We ran r2SCAN meta-GGA on a (111) slab of pyrite-type palladium diantimonide (terminated by 3 Sb over Sb) and found that its surface energy γ is 0.9 J/m2. We ran r2SCAN meta-GGA on Ca3Ag4Ga2 (C2/m) and found that its bulk elastic modulus is 53 GPa. We ran r2SCAN meta-GGA on Zn<sub>3</sub>PdBa<sub>2</sub>Ge<sub>4</sub> (#115) and found that its Ge 4s electron count per atom (filled states) is 1.7, its Ge 4s-band center vs. E<sub>F</sub> (occupied states) is -8.24 eV, its Ge 4p electron count per atom (filled states) is 3.5 and its Ge 4p-band center vs. E<sub>F</sub> (occupied states) is -2.51 eV. We ran r²SCAN+rVV10 on copper indium diselenide (#10) and found that its density is 5.79 g/cc, its decomposition energy ΔE<sub>d</sub> (compound minus competing phases) is 77 meV/atom and its cohesive energy is 3.51 eV per atom. In the lab, CuInSe2 (I-42d) shows a cohesive energy of 3.239 eV per atom (mass spectrometry). In the lab, CuInSe2 (chalcopyrite, I-42d) shows a density of 5.77 g/cm³. When SnZnCu<sub>2</sub>Se<sub>2</sub>S<sub>2</sub> (#42) is calculated with r2SCAN meta-GGA (remark: without LO-TO splitting), the highest Γ-point phonon frequency is 316 cm^-1. When K<sub>2</sub>SiP<sub>2</sub> (#72) is calculated with r²SCAN + spin-orbit coupling, the thermopower of the undoped material at 900 K assuming DOS-proportional scattering is -350 uV/K. We ran r2SCAN meta-GGA on La<sub>2</sub>LiC<sub>3</sub>O<sub>9</sub>F (#187) and found that its softest optical mode frequency at q = 0 (negative if unstable) is -38.01 cm^-1, its ⟨ε<sub>∞</sub>⟩ is 3.019, its long-wavelength refractive index n<sub>∞</sub> averaged over polarisation directions is 1.738 and its Δn (n<sub>e</sub> − n<sub>o</sub>) is -0.169. We ran HSE06 hybrid DFT on the Zn<sub>In</sub>-H<sub>i</sub> associate in bixbyite indium(III) oxide (#206) and found that its (+/0) level relative to the valence band maximum is 0.42 eV and its (+/0) level's depth below the conduction band minimum is 2.18 eV. We ran r²SCAN+rVV10 on K4EuP2S8 (Ibam) (at 300 K) and found that its wavenumber below which modes carry 50% of the heat in a polycrystal with 100 nm grains is 36 cm^-1 and its wavenumber below which modes carry 90% of the heat in a polycrystal with 100 nm grains is 124 cm^-1. When Zr<sub>2</sub>TeS<sub>3</sub> (#12) is calculated with HSE06 + spin-orbit coupling, the intrinsic conductivity normalised by the scattering time τ along the axis of highest σ at room temperature is 0.0050 ×10¹⁸ per Ω m s, the intrinsic conductivity normalised by the scattering time τ along the axis of highest σ at 600 K is 0.61 ×10¹⁸ per Ω m s, the intrinsic conductivity normalised by the scattering time τ along the axis of highest σ at 900 K is 3.8 ×10¹⁸ per Ω m s, the electrical conductivity divided by relaxation time (undoped, second-best conducting axis, 300 K) is 0.0027 ×10¹⁸ per Ω m s, the electrical conductivity divided by relaxation time (undoped, second-best conducting axis, 600 K) is 0.29 ×10¹⁸ per Ω m s and the electrical conductivity divided by relaxation time (undoped, second-best conducting axis, 900 K) is 1.5 ×10¹⁸ per Ω m s. We ran r²SCAN+rVV10 on Ba4N2IBr (R-3m) and found that its electric field gradient V<sub>zz</sub> at N is 0.87 ×10²¹ V/m², its EFG asymmetry (N) is 0.00, its absolute value of the nuclear quadrupole coupling constant of nitrogen is 0.432 MHz, its highest ν<sub>NQR</sub>(N) is 0.324 MHz, its electric field gradient V<sub>zz</sub> at I is 14.3 ×10²¹ V/m² and its EFG asymmetry (I) is 0.00. When Ga<sub>4</sub>PdBa<sub>4</sub> (#137) is calculated with r2SCAN meta-GGA, the atomic volume is 32 A^3/atom. When Sc<sub>3</sub>YO<sub>6</sub> (#206) is calculated with r2SCAN meta-GGA, the atomic volume is 13 A^3/atom. We ran r²SCAN+rVV10 with HSE06 band edges on a body-centered tetragonal In(001) contact to cubic GeTe(100) (remark: this method failed a lab check: a barrier's change between two metals on one substrate) and found that its Schottky barrier Φ<sub>n</sub> is 0.283 eV and its Schottky barrier Φ<sub>p</sub> is -0.00160 eV. We ran r²SCAN + spin-orbit coupling on conduction electrons in terbium oxytelluride (#139) and found that its maximum power factor per unit relaxation time (PF/τ) at room temperature is 11 ×10¹⁰ W/(m K² s), its maximum power factor per unit relaxation time (PF/τ) at 600 K is 23 ×10¹⁰ W/(m K² s) and its maximum power factor per unit relaxation time (PF/τ) at 900 K is 34 ×10¹⁰ W/(m K² s). When a (013) slab of NiCoSi (#62) (terminated by NiCoSi over NiCoSi) is calculated with r2SCAN meta-GGA, the isotropic surface stress f (tensile positive) is 3.5 N/m. We ran r²SCAN + spin-orbit coupling on Ba8Bi4O17 (P1) and found that its spin-orbit-induced spin splitting in the valence band is 4 meV, its α (VB spin splitting) is 0.14 eV Å and its spin-splitting energy ΔE (CB) is 5 meV. We ran HSE06 hybrid DFT on ilmenite-type manganese metastannate (temperature: 300) and found that its four-phonon scattering rate normalized to the total rate for heat-carrying phonons at room temperature (BTE at the HSE06 level) is 8.0 % and its MFP below which phonons contribute 50% of κ<sub>lat</sub> at room temperature (HSE06, BTE) is 56.4 nm. When HfZnGe (I4/mmm) is calculated with r2SCAN meta-GGA, the unscreened plasma frequency is 4.49 eV, the v<sub>F</sub>,rms is 6.20 ×10⁵ m/s, the ρλ is 16.4 ×10⁻¹⁶ Ω m², the ħω_p,min is 3.22 eV, the Drude plasma energy (maximum over directions) is 5.01 eV and the ρλ along the most favorable axis is 13.6 ×10⁻¹⁶ Ω m². When NaIn3P2S2 (P-4m2) is calculated with r²SCAN+D3(BJ), the atomic volume is 26 A^3/atom. When the point defect v<sub>S</sub> in HgAg<sub>4</sub>Ge<sub>2</sub>S<sub>7</sub> (#9) (site 4a at 0.39 0.19 0.61) is calculated with DD-RSH-CAM (remark: further charges may be stable), the (2+/0) level relative to the valence band maximum is 0.77 eV and the (2+/0) level's depth below the conduction band minimum is 1.26 eV. When RhOsLaB<sub>2</sub> (#22) is calculated with r2SCAN meta-GGA, the electric field gradient V<sub>zz</sub> at Rh is 12.3 ×10²¹ V/m² and the EFG asymmetry (Rh) is 0.28. When Li4ScSbO6 (C2) is calculated with r2SCAN meta-GGA, the O 2p electron count per atom (filled states) is 5.2 and the band center ε_2p − E<sub>VBM</sub> of occupied O states is -1.64 eV. We ran r²SCAN+rVV10 with HSE06 band edges on pyrochlore Lu<sub>2</sub>Sn<sub>2</sub>O<sub>7</sub>(110) on a cubic ZrO<sub>2</sub>(110) substrate and found that its valence band discontinuity ΔE<sub>v</sub> (positive if higher in the film) is -0.37 eV and its conduction band discontinuity ΔE<sub>c</sub> (positive if higher in the film) is -0.91 eV. When NbFeO<sub>3</sub>F (#11) (at 300 K) is calculated with r²SCAN+U, the wavenumber below which modes carry 50% of the heat in a polycrystal with 100 nm grains is 82 cm^-1 and the wavenumber below which modes carry 90% of the heat in a polycrystal with 100 nm grains is 592 cm^-1. We ran r2SCAN meta-GGA on Ga<sub>2</sub>HgSe<sub>2</sub> (#166) and found that its directional harmonic mean hole mass ⟨1/m<sub>h</sub>*⟩⁻¹ is 0.397 m_e, its Hill-averaged shear modulus G<sub>H</sub> is 11.13 GPa, its VRH-averaged elastic modulus E is 28.19 GPa and its ν<sub>H</sub> is 0.266. We ran r2SCAN meta-GGA on Zr<sub>6</sub>C<sub>5</sub> (#12) and found that its atomic volume is 14 A^3/atom. When HfZrZnN (Amm2) (1 + 1 superlattice) is calculated with r²SCAN+SOC, the theoretical E<sub>gap</sub> is 0.0 eV. When Hf2ZrSe4Te2 (P3m1) is calculated with r²SCAN+rVV10, the softest optical mode frequency at q = 0 (negative if unstable) is 17.49 cm^-1. We ran r2SCAN meta-GGA on CrAsS (#29) and found that its elastic constant C<sub>11</sub> is 210 GPa, its elastic constant C<sub>12</sub> is 42.8 GPa, its elastic constant C<sub>13</sub> is 45.1 GPa, its elastic constant C<sub>22</sub> is 214 GPa, its elastic constant C<sub>23</sub> is 43.5 GPa and its elastic constant C<sub>33</sub> is 209 GPa. When RhAuO<sub>2</sub> (#194) is calculated with r2SCAN meta-GGA, the average vibrational frequency of the gold atoms is 101 cm^-1, the average vibrational frequency of the rhodium atoms is 262 cm^-1 and the average vibrational frequency of the oxygen atoms is 525 cm^-1. We ran HSE06 hybrid DFT on AlZnTi (#194) (remark: without LO-TO splitting) and found that its highest Γ-point phonon frequency is 352 cm^-1.